We ran HSE06 on Ca₄GeTe₄S [No. 79] and found that its E_onset (α = 10 μm⁻¹) is 3.171 eV, its optical reflectivity at a wavelength of 589 nm is 23.28 %, its RI at 589 nm is 2.865, its extinction coefficient κ (λ = 589 nm) is 0.000, its RI at 193 nm is 1.945 and its extinction coefficient κ (λ = 193 nm) is 1.962.
When CTe₂ [No. 64] is calculated with MS-B86bl, the E_onset (α = 10 μm⁻¹) is 1.317 eV, the optical reflectivity at a wavelength of 589 nm is 40.90 %, the RI at 589 nm is 3.066, the extinction coefficient κ (λ = 589 nm) is 2.054, the RI at 193 nm is 2.077 and the extinction coefficient κ (λ = 193 nm) is 0.847.